DFT results

HSE06+SOC predicts that electrons in the conduction band of ordered CdTe<sub>0.2</sub>S<sub>0.8</sub> in I-4m2, No. 119 has a Seebeck coefficient at 600 K (doping 1e+18 per cm³) of -344 μV/K, a Seebeck coefficient at 600 K (doping 1e+19 per cm³) of -163 μV/K and a Seebeck coefficient at 600 K (doping 1e+20 per cm³) of -51 μV/K.

r2SCAN+SOC predicts that p-type carriers in Ga<sub>3</sub>N<sub>3</sub>OZn in P1, No. 1 has a Seebeck coefficient at 600 K (doping 1e+18 per cm³) of 723 μV/K, a Seebeck coefficient at 600 K (doping 1e+19 per cm³) of 525 μV/K, a Seebeck coefficient at 600 K (doping 1e+20 per cm³) of 331 μV/K and a Seebeck coefficient at 600 K (doping 1e+21 per cm³) of 158 μV/K.

HSE06+SOC predicts that p-type carriers in Bi<sub>2</sub>CdSr in I4/mmm, No. 139 has a Seebeck coefficient at 600 K (doping 1e+18 per cm³) of -91 μV/K, a Seebeck coefficient at 600 K (doping 1e+19 per cm³) of -90 μV/K, a Seebeck coefficient at 600 K (doping 1e+20 per cm³) of -76 μV/K and a Seebeck coefficient at 600 K (doping 1e+21 per cm³) of 53 μV/K.

r2SCAN+SOC predicts that electrons in the conduction band of ordered Hg<sub>0.5</sub>Cd<sub>0.5</sub>S in P3m1, No. 156 (remark: The undoped crystal's own electrons and holes change the coefficient by 10 μV/K or more up to 10¹⁸ per cm³ at 900 K, and the second set's often at heavier doping and lower temperature too. Those values hang on the gap, and on giving electrons and holes the same relaxation time. r2SCAN usually makes a gap too narrow. HSE06 gives these bands a gap of 1.17 eV) has a Seebeck coefficient at 600 K (doping 1e+18 per cm³) of -276 μV/K and a Seebeck coefficient at 600 K (doping 1e+19 per cm³) of -117 μV/K.

r2SCAN+SOC predicts that p-type carriers in palladium(II) diphosphate in C2/c, No. 15 (remark: The undoped crystal's own electrons and holes change the coefficient by 10 μV/K or more up to 10¹⁹ per cm³ at 900 K, and the second set's often at heavier doping and lower temperature too. Those values, of which some even have their sign reversed, hang on the gap, and on giving electrons and holes the same relaxation time. r2SCAN usually makes a gap too narrow. HSE06 gives these bands a gap of 2.85 eV; The holes are so heavy that they may hop rather than move in bands, which the calculation assumes) has a Seebeck coefficient at 600 K (doping 1e+18 per cm³) of 818 μV/K, a Seebeck coefficient at 600 K (doping 1e+19 per cm³) of 628 μV/K, a Seebeck coefficient at 600 K (doping 1e+20 per cm³) of 429 μV/K and a Seebeck coefficient at 600 K (doping 1e+21 per cm³) of 228 μV/K.

HSE06+SOC gives electrons in the conduction band of GaLaOS<sub>2</sub> in Pbcm, No. 57 a Seebeck coefficient at 600 K (doping 1e+18 per cm³) of -524 μV/K, a Seebeck coefficient at 600 K (doping 1e+19 per cm³) of -328 μV/K, a Seebeck coefficient at 600 K (doping 1e+20 per cm³) of -150 μV/K and a Seebeck coefficient at 600 K (doping 1e+21 per cm³) of -49 μV/K.

r2SCAN+SOC predicts that holes in Sr2CaBi2 in P-3m1 (remark: The undoped crystal's own electrons and holes change the coefficient by 10 μV/K or more up to 10¹⁸ per cm³ at 600 K and up to 10¹⁹ at 900 K, and the second set's often at heavier doping and lower temperature too. Those values hang on the gap, and on giving electrons and holes the same relaxation time. r2SCAN usually makes a gap too narrow. HSE06 gives these bands a gap of 0.32 eV) has a Seebeck coefficient at 600 K (doping 1e+18 per cm³) of 391 μV/K, a Seebeck coefficient at 600 K (doping 1e+19 per cm³) of 302 μV/K, a Seebeck coefficient at 600 K (doping 1e+20 per cm³) of 137 μV/K and a Seebeck coefficient at 600 K (doping 1e+21 per cm³) of 41 μV/K.

r2SCAN+SOC predicts that holes in Bi4SiSe7 in P-3m1 (remark: The undoped crystal's own electrons and holes change the coefficient by 10 μV/K or more up to 10¹⁹ per cm³ at 300 K, up to 10²⁰ at 600 K and up to 10²¹ at 900 K, and the second set's often at heavier doping and lower temperature too. Those values, of which some even have their sign reversed, hang on the gap, and on giving electrons and holes the same relaxation time. r2SCAN usually makes a gap too narrow. HSE06 gives these bands a gap of 0.22 eV) has a Seebeck coefficient at 600 K (doping 1e+18 per cm³) of -81 μV/K, a Seebeck coefficient at 600 K (doping 1e+20 per cm³) of 218 μV/K and a Seebeck coefficient at 600 K (doping 1e+21 per cm³) of 112 μV/K.